Rb2ThPuS4 [P2/m] by r²SCAN+rVV10 → Rb 4p electron count per atom (filled states) 6.0, occupied Rb 4p band centre relative to EF -12.72 eV, Th 6d electron count per atom (filled states) 2.3, Th 5f electron count per atom (filled states) 0.6, occupied Th 5f band centre relative to EF -3.50 eV, Pu 6d electron count per atom (filled states) 1.8
LaGaGe [P3m1, no. 156] by r2SCAN → La 5d electron count per atom (filled states) 2.1, occupied La 5d band centre relative to EF -2.47 eV, La 4f electron count per atom (filled states) 0.2, occupied La 4f band centre relative to EF -1.82 eV, Ga 4s electron count per atom (filled states) 1.1, occupied Ga 4s band centre relative to EF -7.02 eV
Y7InS5 [Cmcm] by r2SCAN → Y 4d electron count per atom (filled states) 2.1, In 5s electron count per atom (filled states) 1.2, occupied In 5s band centre relative to EF -5.66 eV, In 5p electron count per atom (filled states) 2.6, occupied In 5p band centre relative to EF -1.66 eV, S 3p electron count per atom (filled states) 4.6
Mg2Ti [P-3m1, no. 164] by r2SCAN → Ti 3d electron count per atom (filled states) 3.0, occupied Ti 3d band centre relative to EF -1.19 eV